First-principles data

* Sc8Al7Au (Cmmm, orthorhombic), middle one of the dopant pairs: r²SCAN shortest distance between the two Au atoms 4.780 Å